First-principles data

| compound | symmetry | functional | result |
|---|---|---|---|
| Zn2SeTe | R3m | DFT (r2SCAN) | cell volume V (hexagonal axes) 307.2 Å³; number of formula units Z 3; volume per atom 25.60 Å³ |
| CdSmCsSe3 | Cmcm | r2SCAN+rVV10 | cell volume V (24 atoms) 763.4 Å³ |